DFT results

According to r2SCAN meta-GGA, CdHgZn3Te5 (Imm2) has a minimum optical phonon frequency ω_min at the Γ point (imaginary modes negative) of 24.27 cm-1, a lattice thermal conductivity (κxx + κyy + κzz)/3 at 300 K of 2.294 W/m-K and a directionally averaged lattice thermal conductivity at 300 K without isotope scattering of 2.329 W/m-K.
At the r2SCAN+rVV10 level, Cs7O2Br3 (I4/mmm) shows a ΔHf of -1.60 eV atom⁻¹.
According to GGA-PBEsol, Ti5Cu8Zn3 (Pm-3m) has a volume of 13.2 A^3/atom.
According to r2SCAN+rVV10, K3CeY2S6 (C2/m) has a hull distance of 4 meV per atom, a cohesive energy Ec of 5.04 eV atom⁻¹ and a crystallographic density Dx of 3.30 g/cm³.